Sr2Au6In (Fm-3m); r²SCAN; cell volume V 861.1 Å³; number of atoms in the cell 36; volume per atom 23.92 Å³
La2FeAlO6 (Fm-3m); GGA-PBE (remark: not the ground state); volume of the conventional unit cell (40 atoms) 444.3 Å³; volume per atom 11.11 Å³
Mg2Si2P3Sb (C2); r²SCAN; conventional cell volume (16 atoms) 365.5 Å³
Hf3Sb2 (R-3m); r²SCAN; cell volume (hexagonal axes, Z = 6) 722.7 Å³; volume per atom 24.09 Å³
strontium monosilicide (SrSi) (Pnma); MACE-MPA-0 (machine-learned potential); cell volume V (8 atoms) 221.0 Å³; volume per atom 27.63 Å³
FeCo2Rh (I-4m2); GGA-PBEsol; volume of the conventional unit cell 91.65 Å³; number of atoms in the cell 8
SnPtS2Te2 (Imm2); GGA-PBEsol; cell volume V 616.4 Å³; number of atoms in the cell 24
Be2HgSSe2 (Cmc21); SevenNet-l3i5 (machine-learned potential); unit cell volume (Z = 4) 476.7 Å³; volume per atom 19.86 Å³
Ni2MoS5 (P3m1); r²SCAN+rVV10; unit cell volume (64 atoms) 1037 Å³
AgInSnTeSe3 (P1); GGA-PBEsol; unit cell volume 201.6 Å³; number of atoms in the cell 7; volume per atom 28.80 Å³
Ba3Ag2Sb4 (C2/m); HISS+SOC; volume of the unit cell 601.4 Å³; number of atoms in the cell 18; volume per atom 33.41 Å³
Sc5ZrIn4 (P4/mmm); r²SCAN; volume of the unit cell 226.3 Å³; number of formula units Z 1